Compound	Space group	System	Theory	Result
UFeGa5	P4/mmm	-	r2SCAN meta-GGA	volume 17.6 Å³/atom
C4H4N6S2	C2/c	-	r2SCAN+rVV10	energy above hull 221 meV/atom; cohesive energy 4.63 eV/atom; density 1.85 g/cm³
beta-ZrNI	-	holes	HSE06 + SOC	highest power factor over relaxation time (300 K) 4.1 ×10¹⁰ W/(m K² s); highest power factor over relaxation time (600 K) 11 ×10¹⁰ W/(m K² s); highest power factor over relaxation time (900 K) 19 ×10¹⁰ W/(m K² s)
Co3Si2	P-3m1	-	r2SCAN meta-GGA	shear modulus 121 GPa; Young's modulus 306 GPa; Poisson ratio 0.27; density 6.88 g/cm³; hydrostatic bulk modulus 222 GPa; universal anisotropy index 0.04
InCo2Zr	Immm	-	DFT (PBEsol)	density of states within about 0.4 eV of the Fermi level 0.628 states/eV per atom; spin polarisation near the Fermi level 27.14 %; highest zone-centre vibration of the computed cell 232.2 cm⁻¹; largest spin moment on one atom 0.614 μB
SbSiTe3(10-17) surface	R-3	outermost layer Te, subsurface Te (out of SiTe), Si (out of SiTe), Sb, Te and Te, from the bulk band edges	HSE06 hybrid DFT	surface ionization energy 4.91 eV
FeBaP	P4/nmm	neutral Ba vacancy defect (Vac_Ba), supercell of 24 atoms	DFT (PBEsol)	mean outward shift of the defect site's first shell of neighbours 0.000 Å; largest shift of a host atom 0.033 Å
YRh2P	Cmcm	-	r2SCAN meta-GGA	colour CIELAB (L*) 78; colour CIELAB (a*) -1; colour CIELAB (b*) 2; colour CIELAB (C*) 3
CrP4(001) surface	C2/c	outermost layer 2 P, subsurface Cr	r2SCAN meta-GGA	theoretical gap at face 0.00 eV
CaIrP	Pmc21	-	r2SCAN meta-GGA	reflectance (450 nm) 47 %; reflectance (550 nm) 38 %; reflectance (633 nm) 39 %; reflectance (650 nm) 40 %
P-4m2 HgCdTe2(100) [zincblende (110)] on F-43m ZnS(110)	-	-	r2SCAN+rVV10 with HSE06 band edges	valence offset (film less substrate) 1.26 eV; conduction offset (film less substrate) -1.71 eV
Sn2ReS2Se4	P3m1	-	rev-vdW-DF2	density of states within about 0.2 eV of the Fermi level 0.385 states/eV per atom